Sr2MnZrS5 in Cmc21, at 300 K / r2SCAN / lattice thermal conductivity: 1.5 W/(m K) / isotopically pure lattice thermal conductivity: 1.5 W/(m K) / lattice thermal conductivity in 100 nm grains: 1.2 W/(m K) / lattice thermal diffusivity: 0.90 mm²/s / isochoric heat capacity: 1.64 MJ/(m³ K) / heat capacity weighted anharmonic linewidth percent of frequency: 3.5
SeTe$_{2}$ in P6$_{3}$mc, #186, at T = 300 K / r²SCAN+rVV10 / lattice thermal conductivity (a): 2.5 W/(m K) / lattice thermal conductivity (b): 2.5 W/(m K) / lattice thermal conductivity (c): 0.71 W/(m K)
O$_{2}$RbTm in R$\bar{3}$m, #166, at T = 300 K / r2SCAN / lattice thermal conductivity (a): 11 W/(m K) / lattice thermal conductivity (b): 11 W/(m K) / lattice thermal conductivity (c): 5.1 W/(m K)
Ga$_{4}$O$_{7}$Sr in C2/c, #15, at T = 300 K / r2SCAN / lattice thermal conductivity: 4.9 W/(m K) / isotopically pure lattice thermal conductivity: 4.9 W/(m K) / lattice thermal conductivity in 100 nm grains: 3.4 W/(m K) / lattice thermal diffusivity: 2.2 mm²/s / isochoric heat capacity: 2.20 MJ/(m³ K) / heat capacity weighted anharmonic linewidth percent of frequency: 1.7